formula & symmetry & method & remark & result \\
\hline
K2HAsO4·6H2O & Cc & r2SCAN & signs depend on the cell's orientation & linear electro-optic coefficient r$_{51}$ 1.34 pm/V; linear electro-optic coefficient r$_{31}$ 1.22 pm/V; linear electro-optic coefficient r$_{33}$ -1.09 pm/V; linear electro-optic coefficient r$_{13}$ 1.07 pm/V; linear electro-optic coefficient r$_{23}$ 0.85 pm/V; linear electro-optic coefficient r$_{53}$ 0.71 pm/V \\
NiIrF6 & P-31c & r²SCAN+U & - & incompressibility 62 GPa \\